First-principles data

Formula  Symmetry  Functional  Energy of formation [eV per atom]
YCu$_{4}$P$_{3}$ (yttrium copper phosphide)  P4/nmm  r2SCAN meta-GGA  -0.51